DFT (r2SCAN) gives BaGe4O9 [P321] a percent change in lattice parameter a per 1% change in volume of 0.36 and a per cent change in c-axis length for a unit-cell volume change of 1 per cent of 0.28.
DFT (r2SCAN) predicts that Mn2ThGe2 [I4/mmm] has a percent change in lattice parameter a per 1% change in volume of 0.29 and a per cent change in c-axis length for a unit-cell volume change of 1 per cent of 0.42.
DFT (r2SCAN) gives Cu4Er3Si4 [Immm] a percent change in lattice parameter a per 1% change in volume of 0.31, a percentage b-axis strain at 1% volumetric strain of 0.35 and a per cent change in c-axis length for a unit-cell volume change of 1 per cent of 0.33.
DFT (r2SCAN) predicts that X2-yttrium orthosilicate [C2/c] has a percent change in lattice parameter a per 1% change in volume of 0.18, a percentage b-axis strain at 1% volumetric strain of 0.43 and a per cent change in c-axis length for a unit-cell volume change of 1 per cent of 0.37.
DFT (r2SCAN) gives M'-yttrium tantalate [P2/c] a percent change in lattice parameter a per 1% change in volume of 0.22, a percentage b-axis strain at 1% volumetric strain of 0.56 and a per cent change in c-axis length for a unit-cell volume change of 1 per cent of 0.21.
DFT (r2SCAN) gives Ir2BaB2 [I4/mmm] a percent change in lattice parameter a per 1% change in volume of 0.19 and a per cent change in c-axis length for a unit-cell volume change of 1 per cent of 0.62.
DFT (r2SCAN) gives Ta2Y3N6 [I4/mmm] a percent change in lattice parameter a per 1% change in volume of 0.31 and a per cent change in c-axis length for a unit-cell volume change of 1 per cent of 0.39.
DFT (r2SCAN) gives Ni3AuSi6 [R-3m] a percent change in lattice parameter a per 1% change in volume of 0.34 and a per cent change in c-axis length for a unit-cell volume change of 1 per cent of 0.32.